Calculated properties

film of AlInN2(010) (Pmc21) [wurtzite (10-10)] on HfS2(0001) (P-3m1) / r2SCAN+rVV10 / W_sep: 0.55 J/m2 / d_min (film–substrate): 2.72 angstrom / interface dipole potential: -0.14 eV
R-3c TeO3(11-20) on P42/mnm MnO2(100) / r2SCAN+rVV10 / W_sep: 2.81 J/m2 / d_min (film–substrate): 1.86 angstrom / interface dipole potential: 1.29 eV
film of FeSn2(110) (I4/mcm) on MnIr(101) (P4/mmm) / r2SCAN+rVV10 / W_sep: 2.79 J/m2 / d_min (film–substrate): 2.62 angstrom / contact potential difference (CPD): -0.52 eV
Pd(001)/La2O3(0001) (A-type sesquioxide type) / r2SCAN+rVV10 (remark: this method failed a lab check: a work of adhesion's change between two substrates) / W_sep: 1.40 J/m2 / adhesion energy W_ad (capped at twice the metal's surface energy): 1.40 J/m2 / wetting angle: 110 degrees